* Ba9Ga4 [I4/m]: r²SCAN magnetisation 0.010 T, spin polarisation at Fermi level -22 %
* BeVF5 [C2/c]: r²SCAN+U magnetisation 0.28 T
* C16H14CuI2N2O5 [P-1]: r²SCAN+rVV10 magnetisation 0.026 T
* VBa2CsCl8 [P2/m, monoclinic]: r²SCAN+U+rVV10 magnetisation 0.063 T
* Pu2CrNa3Te6 [C2/m, monoclinic]: r²SCAN+rVV10 magnetisation 0.42 T
* AuMnRbCl6 [C2, monoclinic]: r²SCAN+U+rVV10 magnetisation 0.22 T
* Cu2NaRb2Cl6 [C2/m, monoclinic]: r²SCAN+rVV10 magnetisation 0.039 T, spin polarisation at Fermi level -100 %
* C22H32MnN12O10 [P-1, triclinic]: r²SCAN+rVV10 magnetisation 0.087 T
* Pt6Fe2V [Fmmm, orthorhombic]: r²SCAN magnetisation 0.53 T, spin polarisation at Fermi level -43 %
* Re2MnAc3N8 [P-3m1, trigonal]: r²SCAN magnetisation 0.22 T, spin polarisation at Fermi level -100 %
* NpBa3NaO6 [R-3c, rhombohedral]: r²SCAN+U magnetisation 0.12 T
* TiBeRbSe3 [P21/m, monoclinic]: r²SCAN+rVV10 magnetisation 0.080 T, spin polarisation at Fermi level 100 %
* Au2MnMg [Fm-3m, cubic]: r²SCAN magnetisation 0.74 T, spin polarisation at Fermi level -26 %
* HfTiAuIn [P4mm]: r²SCAN magnetisation 0.14 T, spin polarisation at Fermi level 31 %
* Sc3CeRb4Te8 [R-3m, rhombohedral]: r²SCAN+rVV10 magnetisation 0.021 T
* SrLa2Ru [P-3m1]: r²SCAN magnetisation 0.018 T, spin polarisation at Fermi level 8 %